First-principles data

C8H4O4Sn in C2, (001) surface, ending in H over H and C, from the bulk band edges / HSE / surface electron affinity (EA): 2.20 eV
Na2LiAlF6 in P21/c, (10-1) surface, ending in F over F, from the bulk band edges / r²SCAN / surface electron affinity (EA): 0.77 eV
Ba3Y2WO9 in P-3m1, (01-11) surface, ending in Y2WO6 over O, from the bulk band edges / r²SCAN / surface electron affinity (EA): 1.98 eV
Mg4ZnO5 in C2/m, (31-2) surface, ending in Mg4ZnO5 over Mg4ZnO5, from the bulk band edges / HSE / surface electron affinity (EA): 0.56 eV
Pb4MgS2Se3 (11-20) in R3m, 6.2 Å film / r²SCAN (remark: doubtful: the cells may differ in a second way, such as a distortion that only some of them made, so their differences needn't come from the stated change) / surface electron affinity (EA): 3.96 eV
Al2Si2O7 in C2/c, (110) surface, ending in O (out of SiO) over Si (out of SiO) and O, from the bulk band edges / HSE / surface electron affinity (EA): 1.94 eV
yttrium scandium oxide (YSc3O6) in P21/m, (30-1) face, terminated by 2 O, with O beneath, from the bulk band edges / HSE / surface electron affinity (EA): 3.12 eV
Ge7Si25 (001) in P1, Ge3Si-terminated, with 4 Si beneath, from the bulk band edges / r²SCAN / surface electron affinity (EA): 4.17 eV
potassium tetrahydroborate (KBH4) in P42/nmc, (001) face, 9.8 Å film / r²SCAN / surface electron affinity (EA): 0.52 eV
Ge2Sb2Se5 in P-3m1, 2D slab, 1 layer / r²SCAN / surface electron affinity (EA): 4.54 eV
Ge5Si11 (001) in Cm, Si-terminated, with Si, Ge, Si, Si, Si, Si, Si and Si beneath, from the bulk band edges / r²SCAN / surface electron affinity (EA): 4.11 eV
lead tin sulfide (Pb4SnS5) in R-3m, (11-20) face, 6.2 Å film / HSE / surface electron affinity (EA): 3.65 eV
SrZnNiF6 in P-31c, (10-11) surface, ending in F (out of SrF2) over Zn, F, F, F and Ni, from the bulk band edges / r2SCAN+U / surface electron affinity (EA): 2.49 eV
C12H8N4S4Zn in C2/c, (100) surface, ending in S over CH, from the bulk band edges / r2SCAN+rVV10 / surface electron affinity (EA): 3.64 eV
WSTe in Pmma, 2D slab, 3 layers / rVV10 / surface electron affinity (EA): 4.05 eV
lithium tetrafluoroberyllate (Li2BeF4) in R-3, (10-11) face, Be-terminated, with Li beneath, from the bulk band edges / HSE / surface electron affinity (EA): 0.14 eV
magnesium mercury selenide (MgHg4Se5) in I-4m2, (100) face, 8.7 Å film / BEEF-vdW / surface electron affinity (EA): 4.92 eV
strontium iodide (SrI2) in R-3m, 2D slab, 2 layers / DFT-LDA / surface electron affinity (EA): 3.18 eV
GaAl4PSb4 in Imm2, (100) surface, 6.4 Å film / WC / surface electron affinity (EA): 4.78 eV
silver mercury indium sulfide (AgHg2InS4) in Cm, (010) face, 6.2 Å film / r²SCAN / surface electron affinity (EA): 4.07 eV
magnesium cadmium sulfide (MgCdS2) in Pna21, (100) face, 10.6 Å film / HSEsol / surface electron affinity (EA): 3.66 eV
CdP2 in Pna21, (110) surface, ending in Cd over CdP2, from the bulk band edges / HSE / surface electron affinity (EA): 3.04 eV
defect chalcopyrite mercury thiogallate (100) in I-4, terminated by a half-occupied layer of S, with a half-occupied layer of S and HgGa2 beneath, from the bulk band edges / r²SCAN / surface electron affinity (EA): 5.09 eV
gallium chromium tantalum oxide (GaCrTaO6) in P42nm, (110) face, terminated by 3 O, with Ga2Cr2Ta2O6 beneath, from the bulk band edges / r²SCAN / surface electron affinity (EA): 6.44 eV